Q: What does DFT-r2SCAN give for SnHgZrTe (space group No. 129)?
A: The total magnetic moment per formula unit is 0.00 μB.

Task: estimate the r2SCAN+rVV10 result for MnIn2Te3Se (space group Pmm2).
Answer: total magnetic moment per formula unit 0.00 μB

Q: What does DFT-r2SCAN give for Zn₅TeSe₄ (space group No. 82)?
A: The total magnetic moment per formula unit is 0.00 μB.

Q: What does DFT-r2SCAN give for In₂HfSc₉ (space group No. 123)?
A: The total magnetic moment per formula unit is 3.75 μB.

Task: estimate the DFT-r2SCAN result for NaGeSb (space group No. 186).
Answer: total magnetic moment per formula unit 0.00 μB

Task: estimate the r2SCAN+rVV10 result for SnSr₃Se₂S₂ (space group No. 99).
Answer: total magnetic moment per formula unit 0.00 μB

Q: What does r2SCAN+rVV10 give for monoclinic NbTe2 (space group C2/m)?
A: The total magnetic moment per formula unit is 0.00 μB.

Q: What does BEEF-vdW give for Ga₂Mn₂Y (space group No. 139) (remark: not the ground state)?
A: The total magnetic moment per formula unit is 5.11 μB.

Q: What does r2SCAN+D4 give for FeI2 (space group P-3m1) (remark: in its own antiferromagnetic order)?
A: The total magnetic moment per formula unit is 0.00 μB.

Q: What does DFT-r2SCAN give for V₃MnN₄ (space group No. 221) (remark: the magnetic order is undecided)?
A: The total magnetic moment per formula unit is 0.00 μB.

Q: What does DFT-PBEsol give for CaRu4B4 (space group P42/n)?
A: The total magnetic moment per formula unit is 0.00 μB.

Q: What does DFT-r2SCAN give for strontium orthostannate (space group No. 189)?
A: The total magnetic moment per formula unit is 0.00 μB.

Task: estimate the DFT-r2SCAN result for Cs₃GeF₇ (space group No. 127).
Answer: total magnetic moment per formula unit 0.00 μB

Q: What does DFT-r2SCAN give for CsBaRuO4 (space group P4/nmm)?
A: The total magnetic moment per formula unit is 0.00 μB.

Q: What does DFT-r2SCAN give for PaRbF₆ (space group No. 225)?
A: The total magnetic moment per formula unit is 0.00 μB.

Task: estimate the DFT-r2SCAN result for W₃Ti₂C₂N₃ (space group No. 156) (remark: another spin order may be lower).
Answer: total magnetic moment per formula unit 1.42 μB

Q: What does r2SCAN+rVV10 give for PuHCl₅ (space group No. 15)?
A: The total magnetic moment per formula unit is 4.00 μB.

Task: estimate the DFT-r2SCAN result for SnRu (space group No. 198).
Answer: total magnetic moment per formula unit 0.00 μB

Task: estimate the DFT-PBEsol result for WVSb₂ (space group No. 164) (remark: another spin order may be lower).
Answer: total magnetic moment per formula unit 0.94 μB

Q: What does DFT-r2SCAN give for Sr2LaV2O7 (space group Cmcm)?
A: The total magnetic moment per formula unit is 0.00 μB.

Task: estimate the DFT-r2SCAN result for AlBeIr (space group No. 129).
Answer: total magnetic moment per formula unit 0.00 μB

Task: estimate the r2SCAN+U result for Fe₂O₅P (space group No. 15).
Answer: total magnetic moment per formula unit 0.00 μB

Q: What does rev-vdW-DF2+U give for TaV3O8 (space group Cmmm) (remark: another spin order may be lower)?
A: The total magnetic moment per formula unit is 4.00 μB.

Q: What does DFT-r2SCAN give for SrSnS3 (space group Pnma)?
A: The total magnetic moment per formula unit is 0.00 μB.

Q: What does DFT-PBE give for MnMg₆LiO₈ (space group No. 123)?
A: The total magnetic moment per formula unit is 4.00 μB.

Task: estimate the r2SCAN+U result for Rh₂FeLiO₅ (space group No. 11).
Answer: total magnetic moment per formula unit 0.00 μB

Q: What does DFT-PBEsol give for HfTh₂ZnP₂N₈ (space group No. 5)?
A: The total magnetic moment per formula unit is 0.00 μB.

Q: What does r2SCAN+rVV10 give for dibarium nitride (space group No. 164)?
A: The total magnetic moment per formula unit is 0.00 μB.

Task: estimate the DFT-r2SCAN result for Ti₄B₂C₂O (space group No. 187).
Answer: total magnetic moment per formula unit 0.00 μB

Task: estimate the DFT-r2SCAN result for TbCd3 (space group P63/mmc) (remark: 4f moments left out).
Answer: total magnetic moment per formula unit 0.00 μB

Q: What does DFT-r2SCAN give for Np₃CrNa₄N₈ (space group No. 12)?
A: The total magnetic moment per formula unit is 7.00 μB.

Task: estimate the LAK result for Cr₃MoO₈ (space group No. 10) (remark: another spin order may be lower).
Answer: total magnetic moment per formula unit 7.42 μB